amorphous InGaZnO4, O vacancy by HSE06 (remark: this method failed its lab check; a learned potential made the glass; only 4 of 12 sites gave a value) => CTL standard deviation across sites, (+2/+1), relative to E_VBM 0.27 eV, CTL standard deviation across sites, (+1/0), relative to E_VBM 0.10 eV
Ru2O5 (C2/m) by r2SCAN => elastic stiffness C46 2.4 GPa